Q: What does r2SCAN-L give for A15 Mo3Sn (space group Pm-3n)?
A: The density of electronic states g(E) within roughly 0.4 eV on either side of the Fermi level is 0.611 states/eV per atom.

Task: estimate the DFT (LDA) result for Ti4Bi2Sb5As (space group Amm2) (-2.4% biaxial strain in the (010) plane).
Answer: density of electronic states g(E) within roughly 0.4 eV on either side of the Fermi level 0.455 states/eV per atom, E<sub>strain</sub> 16.06 meV per atom and average in-plane stress (tensile positive) -5.361 GPa

Q: What does DFT-r2SCAN give for tantalum niobium tungsten carbide (TaNbW<sub>2</sub>C<sub>3</sub>) (space group R3m)?
A: The density of electronic states g(E) within roughly 0.4 eV on either side of the Fermi level is 0.432 states/eV per atom.

Task: estimate the DFT-r2SCAN result for alpha-Ta<sub>2</sub>C (space group P-3m1).
Answer: density of electronic states g(E) within roughly 0.4 eV on either side of the Fermi level 0.228 states/eV per atom

Task: estimate the vdW-DF3-opt1 result for Ca3Cu7MgZn (space group R3m).
Answer: density of electronic states g(E) within roughly 0.4 eV on either side of the Fermi level 0.481 states/eV per atom

Q: What does HISS give for a neutral oxygen interstitial defect in intermetallic HfPt<sub>8</sub> (space group I4/mmm) (27-atom cell)?
A: The density of electronic states g(E) within roughly 0.4 eV on either side of the Fermi level is 0.664 states/eV per atom.

Task: estimate the DFT-r2SCAN result for Ca2Ir2RuAu (space group C2/m).
Answer: density of electronic states g(E) within roughly 0.4 eV on either side of the Fermi level 0.794 states/eV per atom, Voigt–Reuss–Hill shear modulus 57.43 GPa, Hill Young's modulus E<sub>H</sub> 152.9 GPa, VRH Poisson's ratio 0.331, longitudinal sound velocity v<sub>l</sub> (polycrystalline) 4.447 km s⁻¹ and transverse elastic wave velocity in the polycrystal 2.235 km s⁻¹

Q: What does DFT-HSE06 give for a germanium substitutional in fcc Fe (space group Fm-3m) (1 in 27)?
A: The density of electronic states g(E) within roughly 0.4 eV on either side of the Fermi level is 0.521 states/eV per atom, the degree of spin polarisation around E<sub>F</sub> is -59.71 % and the highest spin magnetic moment among all atomic sites is 3.177 μ_B.

Task: estimate the DFT-PBEsol result for magnesium copper phosphide (MgCu<sub>4</sub>P<sub>2</sub>) (space group P4<sub>2</sub>/mnm) (-2.4% biaxial strain in the (001) plane).
Answer: density of electronic states g(E) within roughly 0.4 eV on either side of the Fermi level 0.156 states/eV per atom, E<sub>strain</sub> 8.535 meV per atom and average in-plane stress (tensile positive) -4.520 GPa

Q: What does rev-vdW-DF2 give for ordered TaSe<sub>0.75</sub>S<sub>1.25</sub> (space group Cm) (Cm order with 50% unlike pairs)?
A: The density of electronic states g(E) within roughly 0.4 eV on either side of the Fermi level is 0.462 states/eV per atom.

Task: estimate the DFT-r2SCAN result for intermetallic RhAuCd<sub>4</sub> (space group P4/mmm).
Answer: density of electronic states g(E) within roughly 0.4 eV on either side of the Fermi level 0.325 states/eV per atom

Task: estimate the DFT-PBEsol result for a substitutional molybdenum impurity at the niobium site (site 5 of 7) in intermetallic Nb<sub>13</sub>Pd<sub>3</sub> (space group Amm2) (1 in 26).
Answer: density of electronic states g(E) within roughly 0.4 eV on either side of the Fermi level 0.885 states/eV per atom

Task: estimate the WC result for titanium niobium silicide (Ti<sub>3</sub>Nb<sub>3</sub>Si<sub>4</sub>) (space group Amm2).
Answer: density of electronic states g(E) within roughly 0.4 eV on either side of the Fermi level 0.434 states/eV per atom

Q: What does DFT-HSE06 give for a neutral Se-on-Te antisite in Y2TeSe (space group P4mm) (32-atom cell)?
A: The density of electronic states g(E) within roughly 0.4 eV on either side of the Fermi level is 0.431 states/eV per atom.

Q: What does MS-B86bl give for a neutral Ge vacancy in Na6CdGe2 (space group C2/m) (36-atom cell)?
A: The density of electronic states g(E) within roughly 0.4 eV on either side of the Fermi level is 0.258 states/eV per atom.

Task: estimate the vdW-DF-cx result for strontium iron tin oxide (Sr<sub>3</sub>Fe<sub>2</sub>SnO<sub>9</sub>) (space group P-3).
Answer: density of electronic states g(E) within roughly 0.4 eV on either side of the Fermi level 0.239 states/eV per atom, degree of spin polarisation around E<sub>F</sub> -20.25 % and highest spin magnetic moment among all atomic sites 2.998 μ_B